According to HISS, Ti6MoCu [Pmmm] has a volume of the conventional unit cell of 128.9 Å³ and a number of atoms in the cell of 8.

According to optB88-vdW, W2V2SeTe7 [Pm] has a cell volume V of 305.7 Å³, a number of atoms in the cell of 12 and a volume per atom of 25.47 Å³.

According to LDA, ScInN2 [P3m1] has a unit cell volume of 58.04 Å³ and a number of formula units Z of 1.

According to r2SCAN+rVV10, PbCdInCl5 [C2/c] has a unit-cell volume of 1000 Å³ and a number of atoms in the cell of 32.

According to r2SCAN, WRu3 [P63/mmc] has a unit cell volume (Z = 2) of 112.3 Å³.

According to PBEsol, TaCrMn [Imma] has a volume of the conventional unit cell (12 atoms) of 157.1 Å³ and a volume per atom of 13.09 Å³.

At the PBEsol level, CaPt2O4 [P42/mmc] shows a volume of the conventional unit cell of 181.7 Å³ and a number of formula units Z of 2.

According to r2SCAN, C15 MgCu2 has a volume of the unit cell of 336.7 Å³ and a number of atoms in the cell of 24.

At the PBEsol level, Al4PAs3 [R3m] shows a conventional cell volume (hexagonal axes) of 534.8 Å³, a number of formula units Z of 3 and a volume per atom of 22.29 Å³.

At the rev-vdW-DF2 level, TeS2 [P-3m1] shows a unit-cell volume (3 atoms) of 72.73 Å³.

At the PBEsol level, Ag2InGa [P4/mmm] shows a unit-cell volume of 72.94 Å³ and a number of formula units Z of 1.

At the PBE level, La9Ni [Cmcm] shows a volume of the unit cell (Z = 4) of 1369 Å³.

According to SevenNet-0 (machine-learned potential), Zr3TiVAg [I4/mmm] has a volume of the conventional unit cell of 475.9 Å³ and a number of formula units Z of 4.

According to PBE, In4PSb2As [Pm] has a unit cell volume of 258.4 Å³ and a number of formula units Z of 1.

At the MACE-MPA-0 (machine-learned potential) level, Ba3HfZr2O9 [P4/mmm] shows a volume of the unit cell of 228.6 Å³ and a number of formula units Z of 1.

According to r2SCAN+rVV10, Cu3Ga2P4 [Cmcm] has a conventional cell volume of 1811 Å³ and a number of formula units Z of 12.

At the PBEsol level, HfZr3 [Pmm2] shows a cell volume of 89.03 Å³ and a number of formula units Z of 1.

According to r2SCAN, CeGdOs2P2O2 [P4mm] has a cell volume (8 atoms) of 129.8 Å³.

According to vdW-DF-cx, Sn5S4Se [R-3m] has a unit-cell volume (hexagonal axes) of 732.4 Å³, a number of atoms in the cell of 30 and a volume per atom of 24.41 Å³.

According to PBEsol, NiSi [Fm-3m] has a conventional cell volume (8 atoms) of 102.8 Å³.

According to PBEsol, InGa4N3Sb2 [Imm2] has a cell volume V of 365.0 Å³, a number of formula units Z of 2 and a volume per atom of 18.25 Å³.

At the r2SCAN+rVV10 level, Hg3SeS3 [P1] shows a unit cell volume of 171.0 Å³, a number of formula units Z of 1 and a volume per atom of 24.43 Å³.

According to r2SCAN0, SrPbF6 [R-3] has a unit cell volume (hexagonal axes, Z = 3) of 505.7 Å³ and a volume per atom of 21.07 Å³.

According to PBE+D3, Co4Nb2O9 [P-3c1] (remark: D3 may have made this false) has a cell volume V (30 atoms) of 323.7 Å³ and a volume per atom of 10.79 Å³.

At the r2SCAN level, YSc5Ga2O2 [Amm2] shows a unit cell volume (Z = 2) of 347.5 Å³.

According to PBE, Na3Li2BO4 [C2/c] has a volume of the unit cell of 417.2 Å³, a number of formula units Z of 4 and a volume per atom of 10.43 Å³.

According to PBE+D3(BJ), InGaS2 [P63mc] has a volume of the unit cell of 190.8 Å³ and a number of formula units Z of 2.

At the GAM level, Cd2HgS3 [Imm2] shows a unit cell volume (Z = 2) of 329.1 Å³.

At the r2SCAN+rVV10 level, LiPbBr3 [Pnma] shows a cell volume of 527.0 Å³, a number of atoms in the cell of 20 and a volume per atom of 26.35 Å³.

At the PET-OMAD-S (machine-learned potential) level, Ta2NbBiO10 [Pm] shows a unit-cell volume of 202.9 Å³ and a number of formula units Z of 1.

According to PBEsol, hexagonal LiO [P63/mmc] has a unit cell volume of 63.93 Å³, a number of atoms in the cell of 8 and a volume per atom of 7.992 Å³.

According to EAM (force field), WMo [Cmmm] has a unit cell volume (4 atoms) of 63.38 Å³.